{"formula": "Ti₃NbN₄", "sg": "Pmm2", "xc": "DFT-HSE06", "remark": "doubtful: it includes the strain energy of another functional's geometry", "formation energy per atom [eV atom⁻¹]": -1.46}
{"formula": "portlandite (Ca(OH)₂)", "experiment": "formation enthalpy -235.5 kcal/mol (CdI2 type, 298 K)", "xc": "r2SCAN0", "formation energy per atom [eV atom⁻¹]": -2.04}